Compound	Symmetry	Functional	Unit cell volume (hexagonal axes) [Å³]	Number of formula units Z
ZrRh3 intermetallic	R-3m, no. 166	r2SCAN+SOC	182.0	3